Simulation summary

## HfZrMoTiO8 (space group P222)
DFT (LDA) results
calculated band gap: 0.00 eV